Simulation summary

## Al2UO6 (C2/m)
HSE06 results
theoretical smallest direct gap: 3.41 eV
theoretical energy gap including spin-orbit interaction: 2.96 eV
theoretical smallest direct gap including spin–orbit coupling (SOC): 3.16 eV